Within DFT (r2SCAN), Ti3Ir3Al2 (P4/mmm, tetragonal) is found to have an incompressibility of 192 GPa. Within PET-MAD-S 1.6 (machine-learned potential), ZrNbMo2SiGe (Pm, monoclinic) (1/1 superlattice) is found to have an incompressibility of 166 GPa. Zr2Zn3Al (Pmm2, orthorhombic) was studied in SevenNet-0 (machine-learned potential), where its incompressibility equals 107 GPa. Within DFT (r2SCAN), HfZr2Pd4Sb4 (I-42m) is found to have an incompressibility of 112 GPa. Within DFT (r2SCAN), MgHfAgAu (F-43m) is found to have an incompressibility of 121 GPa. Within DFT (r2SCAN), Y8As4PSe3 (R-3m, rhombohedral) is found to have an incompressibility of 84 GPa. Cs2Sb2OTe3 (P1) was studied in DFT (PBEsol), where its incompressibility equals 12 GPa. GaGeP (P3m1, trigonal) was studied in PET-OMat-S (machine-learned potential), where its incompressibility equals 67 GPa. Sr4In2O7 (P21/c) was studied in DFT (r2SCAN), where its incompressibility equals 67 GPa. sigma-nickel diphosphate was studied in r2SCAN+U+rVV10, where its incompressibility equals 141 GPa. TaNb2W (P2/m) was studied in DFT (r2SCAN), where its incompressibility equals 213 GPa. Within r2SCAN+rVV10, Mg5In3 (Fmmm) is found to have an incompressibility of 48 GPa. TiGeO3 (R-3, rhombohedral) was studied in DFT (r2SCAN), where its incompressibility equals 36 GPa. GeSiTe3 (R3m, rhombohedral) was studied in r2SCAN+rVV10, where its incompressibility equals 34 GPa. Within DFT (r2SCAN), Y5PdCu4 (P4/mmm, tetragonal) is found to have an incompressibility of 79 GPa. BaSO4 (Pnma) was studied in DFT (PBEsol), where its incompressibility equals 58 GPa. When it is measured, the bulk modulus is 54.5 GPa (barite). potassium triniobate (KNb3O8) (Cmcm, orthorhombic) was studied in DFT (r2SCAN), where its incompressibility equals 68 GPa. Mo2Zn (P-3m1, trigonal) was studied in DFT (PBEsol), where its incompressibility equals 219 GPa. Mg7Ti9N16 (P-42m) was studied in DFT (r2SCAN), where its incompressibility equals 222 GPa. Within DFT (r2SCAN), Zr3TiZn8 (R3m, rhombohedral) is found to have an incompressibility of 114 GPa. Ca4Cu2Ag5 (P2/m) was studied in DFT (r2SCAN), where its incompressibility equals 50 GPa. Ta4Tc (I4/m, tetragonal) was studied in DFT (r2SCAN), where its incompressibility equals 226 GPa. ZnN2F2 (C2/m, monoclinic) was studied in r2SCAN+D3(BJ), where its incompressibility equals 27 GPa. Within DFT (r2SCAN), YAgGa2Al (I-4m2, tetragonal) is found to have an incompressibility of 91 GPa. GaAl4PAs4 (Imm2, orthorhombic) (in the InAl4PAs4 lattice) was studied in DFT (r2SCAN), where its incompressibility equals 64 GPa. TaNbPt14 (P-1) was studied in SevenNet-0 (machine-learned potential), where its incompressibility equals 236 GPa. Within DFT (r2SCAN), Sc2Ni6C (P4/mmm) is found to have an incompressibility of 175 GPa. Within r2SCAN+rVV10, KZrTe2 (R3m) is found to have an incompressibility of 36 GPa. Ti2NiSi2 (P4/mbm, tetragonal) was studied in hybrid DFT (HSE06), where its incompressibility equals 177 GPa. ScTi2Ir9 (P4/mmm, tetragonal) was studied in PET-MAD-S 1.6 (machine-learned potential), where its incompressibility equals 249 GPa. Within DFT (r2SCAN), Dy2Mo3Si4 (P21/c) is found to have an incompressibility of 166 GPa. LaAgSn2Se4 (P2/m, monoclinic) was studied in r2SCAN+rVV10, where its incompressibility equals 58 GPa.